compound, space group, functional, polar optical phonon (POP) fraction of intrinsic electron scattering at 600 K [%], AMSET n-type PF_best/PF_worst at 600 K and the optimal doping for the best axis, maximum n-type power factor along the best axis at 600 K (AMSET) [μW/(cm K²)], AMSET n-type conductivity at 600 K for n = 10¹⁹ cm⁻³ [S/cm], "μe (n = 10¹⁹ cm⁻³, 600 K, AMSET) [cm² V⁻¹ s⁻¹]"
Al8SbAs7, F-43m, "AMSET without the carriers' screening of phonons (r2SCAN's bands fitted to HSE06's, with spin-orbit coupling)", 97, 1.0, 13.9, 150, 94